| Crystal | Symmetry | System | Functional | Remark | Result |
|---|---|---|---|---|---|
| InMgBi2O6 | R3, No. 146 | - | r²SCAN | - | formation energy -1.63 eV/atom |
| In2Ba3O5Se | P4/mmm, No. 123 | - | r²SCAN | - | bulk over shear modulus 2.13; longitudinal sound speed 4.54 km/s; transverse sound speed 2.44 km/s; mean sound speed 2.73 km/s; Debye temperature 304 K; minimum lattice thermal conductivity 0.74 W/(m K) |
| SrMg2N2 (10-11) contacted by Rh (111), lattice match 3 | - | - | r2SCAN+rVV10 with HSE06 band edges | this method failed a lab check: a barrier's change between two metals on one substrate | electron barrier 1.96 eV; hole barrier 0.985 eV |
| MnBa2O3 | C2/c, No. 15 | - | r2SCAN+U | - | field gradient Vzz (Mn) -4.06 ×10²¹ V/m²; field gradient's asymmetry (Mn) 0.75; quadrupole coupling size (Mn) 32.4 MHz; highest NQR line (Mn) 8.93 MHz |
| ZnNa2SiO4 | Pc, No. 7 | - | r2SCAN+rVV10 | - | formation energy -2.37 eV/atom |
| Mg3Rb2O4 | C2/c, No. 15 | - | r2SCAN shifted to the HSE06 gap | - | refractive index at 589 nm (at 32° from a) 1.68; refractive index at 589 nm (along b) 1.70; refractive index at 589 nm (at 44° from c) 1.70 |
| orthorhombic BaSi2 | - | H_i center, in the growth regime where the defect forms most readily | r2SCAN with HSE06 band edges | further charges may be stable | formation energy with Fermi level at valence band top (charge +1) 0.52 eV; formation energy with Fermi level at valence band top (charge -1) 2.14 eV |
| BiBa8As3I4 | R-3m, No. 166 | - | r2SCAN+rVV10 | - | mean Bader basin volume (Ba) 30.9 Å³; mean Bader basin volume (Bi) 58.6 Å³; mean Bader basin volume (As) 49.3 Å³; mean Bader basin volume (I) 56.6 Å³ |